Calculated properties

Ag2ZnSnS3 (P21) by r2SCAN+rVV10 => volume of the unit cell (14 atoms) 294.4 Å³
tetragonal CoMn$_4$Nb$_5$ (P4/mmm) by PBEsol => volume of the unit cell 138.8 Å³, number of formula units Z 1
RuNiPt4 (Amm2) by PBEsol => volume of the unit cell (Z = 2) 169.6 Å³
hexagonal close-packed Al by vdW-DF-C09 => volume of the unit cell (2 atoms) 33.08 Å³, volume per atom 16.54 Å³